Formula	Symmetry	Method	Net spin moment (with spin-orbit coupling) [μB per formula unit]
V3Te4Se2	C2/m	r2SCAN+rVV10	4.64
Rb2Zn3AcF12	R-3m	r²SCAN	1.00
Ti4Ir7Sn6	Im-3m	r²SCAN	0.97
La3Ag3Au	Imm2	r²SCAN	0.53